MgIn2N2 (R-3m), at 600 K / r2SCAN / median free path (heat carriers): 15 nm / median speed (heat carriers): 2.8 km/s / median lifetime (heat carriers): 4.9 ps
InTe (P-6m2, no. 187), 600 K / r²SCAN+rVV10 / median free path (heat carriers): 38 nm / median speed (heat carriers): 1.4 km/s / median lifetime (heat carriers): 21 ps
huntite-type TbAl$_{3}$(BO$_{3}$)$_{4}$, 300 K / r2SCAN / median free path (heat carriers): 22 nm / median speed (heat carriers): 3.3 km/s / median lifetime (heat carriers): 6.0 ps
Mg2SeS (R-3m), at 600 K / r2SCAN / median free path (heat carriers): 7.4 nm / median speed (heat carriers): 3.2 km/s / median lifetime (heat carriers): 2.5 ps
BeCN$_{2}$ (I-42d, no. 122), 300 K / r2SCAN / median free path (heat carriers): 44 nm / median speed (heat carriers): 4.5 km/s / median lifetime (heat carriers): 9.4 ps
BiMg$_{2}$InO$_{6}$ (R3, no. 146), 300 K / r2SCAN / median free path (heat carriers): 80 nm / median speed (heat carriers): 3.2 km/s / median lifetime (heat carriers): 23 ps
Ba$_{2}$YbBiO$_{6}$ (R-3, no. 148), 300 K / r2SCAN / median free path (heat carriers): 4.6 nm / median speed (heat carriers): 2.0 km/s / median lifetime (heat carriers): 2.7 ps
SmZnPO (R-3m, no. 166), 300 K / r2SCAN / median free path (heat carriers): 75 nm / median speed (heat carriers): 2.7 km/s / median lifetime (heat carriers): 27 ps
ZnInAlSe$_{4}$ (I-4, no. 82), 600 K / r²SCAN+rVV10 / median free path (heat carriers): 43 nm / median speed (heat carriers): 2.1 km/s / median lifetime (heat carriers): 20 ps
NiTi$_{2}$O$_{5}$ (C2/c, no. 15), 300 K / r²SCAN+U / median free path (heat carriers): 38 nm / median speed (heat carriers): 3.9 km/s / median lifetime (heat carriers): 8.3 ps
CaTiTeO$_{6}$ (P-31c, no. 163), 600 K / r2SCAN / median free path (heat carriers): 13 nm / median speed (heat carriers): 3.2 km/s / median lifetime (heat carriers): 4.1 ps
cubic antiperovskite Ca$_{3}$BiN, 300 K / r2SCAN / median free path (heat carriers): 9.2 nm / median speed (heat carriers): 2.6 km/s / median lifetime (heat carriers): 7.9 ps
InS (Pnnm, no. 58), 600 K / r2SCAN / median free path (heat carriers): 43 nm / median speed (heat carriers): 1.9 km/s / median lifetime (heat carriers): 20 ps
SrAl2Si2O8 (P-3c1), at 600 K / r2SCAN / median free path (heat carriers): 5.7 nm / median speed (heat carriers): 3.1 km/s / median lifetime (heat carriers): 2.5 ps
HfRhBi (F-43m), at 300 K / r2SCAN / median free path (heat carriers): 52 nm / median speed (heat carriers): 2.1 km/s / median lifetime (heat carriers): 19 ps
ordered LaIn$_{0.5}$Ga$_{0.5}$O$_{3}$ (P2$_{1}$/c, no. 14), 600 K / r2SCAN / median free path (heat carriers): 16 nm / median speed (heat carriers): 2.8 km/s / median lifetime (heat carriers): 5.9 ps
CsYZnTe3 (Cmcm), at 300 K / r²SCAN+rVV10 / median free path (heat carriers): 12 nm / median speed (heat carriers): 1.4 km/s / median lifetime (heat carriers): 9.5 ps
AgScZrS4 (Imma), at 600 K / r2SCAN / median free path (heat carriers): 16 nm / median speed (heat carriers): 2.1 km/s / median lifetime (heat carriers): 6.0 ps
CeBiOS$_{2}$ (P4/nmm, no. 129), 300 K / r²SCAN+rVV10 / median free path (heat carriers): 4.1 nm / median speed (heat carriers): 2.4 km/s / median lifetime (heat carriers): 1.7 ps
V$_{2}$GaC MAX phase, 300 K / r2SCAN / median free path (heat carriers): 29 nm / median speed (heat carriers): 3.1 km/s / median lifetime (heat carriers): 9.8 ps
Mn$_{5}$O$_{9}$F (P1, no. 1), 600 K / r²SCAN+U+rVV10 / median free path (heat carriers): 28 nm / median speed (heat carriers): 4.9 km/s / median lifetime (heat carriers): 5.7 ps
WMoS4 (P-3m1), at 600 K / r²SCAN+rVV10 / median free path (heat carriers): 140 nm / median speed (heat carriers): 3.1 km/s / median lifetime (heat carriers): 30 ps
TaO(AsO4) (P4/n), at 300 K / r2SCAN / median free path (heat carriers): 41 nm / median speed (heat carriers): 2.7 km/s / median lifetime (heat carriers): 13 ps
Y$_{2}$MgSe$_{4}$ (Fd-3m, no. 227), 300 K / r²SCAN+rVV10 / median free path (heat carriers): 92 nm / median speed (heat carriers): 2.1 km/s / median lifetime (heat carriers): 37 ps